Calculated properties

We ran PBEsol on YCu2O4 (yttrium copper oxide) (space group I41/a) (remark: other calculations of this phase find no net moment) and found that its magnetic moment per formula unit is 0.85 μB. When FeO (space group P42/mmc) is calculated with r2SCAN (remark: not the ground state), the magnetic moment per formula unit is 2.23 μB. When EuMoO3N (space group Cc) is calculated with r2SCAN, the net moment per formula unit is 6.0 μB. We ran r2SCAN on the Cr-Pd-Cu compound CrPd9Cu2 (space group P4/mmm) and found that its total spin moment is 0.00 μB/formula unit.